First-principles data

HSE12s predicts that GaCuPdMg (F$\bar{4}$3m) has a bulk modulus of 107 GPa.
DFT (PBEsol) gives In$_8$Au$_2$PdNi (I4/mmm) a bulk modulus of 84 GPa.
r2SCAN+U gives CoP$_2$O$_7$ (P$\bar{1}$) a bulk modulus of 28 GPa.
DFT (r2SCAN) predicts that ordered Ta$_{2.5}$Nb$_{0.5}$C$_2$ (C2/m) has a bulk modulus of 273 GPa.
MACE-MPA-0 (machine-learned potential) gives ZnFe$_2$Co (P4mm) a bulk modulus of 156 GPa.
DFT (r2SCAN) gives FeMn$_2$ (I4/mmm) a bulk modulus of 98 GPa.
DFT (r2SCAN) predicts that BiTi$_5$ (Cmmm) has a bulk modulus of 101 GPa.
DFT (r2SCAN) gives Pd$_7$Li (Fm$\bar{3}$m) a bulk modulus of 161 GPa.
r2SCAN+U+rVV10 gives C6H10CoN2O8 (C2/c) a bulk modulus of 33 GPa.
r2SCAN+U gives Co$_2$Ag$_2$F$_7$ (I4$_1$/amd) a bulk modulus of 94 GPa.
DFT (r2SCAN) predicts that Au$_3$PdLa$_4$ (Pmm2) has a bulk modulus of 70 GPa.
PET-OMat-S (machine-learned potential) gives Mg$_2$CaP$_2$ (P$\bar{3}$m1) a bulk modulus of 57 GPa.
DFT (r2SCAN) gives CuPt$_2$Mg$_3$Y$_3$ (P$\bar{6}$2m) a bulk modulus of 81 GPa.
DFT-LDA gives Sn$_2$CdPbSe$_4$ (P2/m) a bulk modulus of 62 GPa.
DFT (r2SCAN) gives Zn$_2$Pt$_2$YBa (P$\bar{3}$m1) a bulk modulus of 72 GPa.
DFT (r2SCAN) gives Sn$_2$PdYb (Cmcm) a bulk modulus of 74 GPa.
DFT (r2SCAN) gives Zr$_6$CN$_5$ (C2/m) a bulk modulus of 255 GPa.
DFT (r2SCAN) predicts that Ru2Rh3Pt2 (C2/m) has a bulk modulus of 296 GPa.
DFT (r2SCAN) predicts that Be$_3$Si$_3$O$_6$N$_2$ (R3) has a bulk modulus of 188 GPa.
r2SCAN+rVV10 gives ThNI (P4/nmm) a bulk modulus of 39 GPa.
MACE-MPA-0 (machine-learned potential) gives ordered Ta$_{0.5}$Nb$_{1.5}$Ru (Amm2) a bulk modulus of 240 GPa.
DFT (r2SCAN) predicts that GaInNa$_2$Ge$_4$ (Cc) has a bulk modulus of 51 GPa.
DFT (r2SCAN) predicts that Hf2InN (R-3m) has a bulk modulus of 152 GPa.
r2SCAN+rVV10 predicts that MgAl2S4 (Pnma) has a bulk modulus of 74 GPa.